| Crystal | Symmetry | Theory | Remark | Result |
|---|---|---|---|---|
| Cs₅KF₆ | C2/m | r²SCAN | - | mean Cs Bader volume 35.5 Å3; mean K Bader volume 21.2 Å3; mean F Bader volume 18.3 Å3 |
| Fe₃Rh₄In | P4/mmm | r²SCAN | - | net spin moment 1.7 μ_B/atom |
| La₂Pd₂SnAs | P6̄m2 | PET-OMAD-S (machine-learned potential) | - | lowest zone-center optical phonon frequency (negative if imaginary) -43.53 cm-1 |
| Ni₅Au₂Sb | I4/mmm | HSE06 | doubtful: it relaxed to a cell whose proportions differ from the given one's by over 8% | lowest zone-center optical phonon frequency (negative if imaginary) 83.41 cm-1 |